tetragonal ZnHfN2 (space group I-42d, tetragonal) by DFT (r2SCAN) → formation energy per atom -1.09 eV/atom
orthorhombic vanadium tribromide (VBr3) (space group Fddd, orthorhombic) by r2SCAN+U+rVV10 → formation energy per atom -1.05 eV/atom; vs expt.: VBr3 (R-3): formation enthalpy -433.5 kJ/mol (298 K)
tetragonal CaEuOTe (space group P4/nmm, tetragonal) by DFT (r2SCAN) → formation energy per atom -2.53 eV/atom
HgCdF4 (space group I41/amd) by hybrid DFT (HSE06) → formation energy per atom -1.90 eV/atom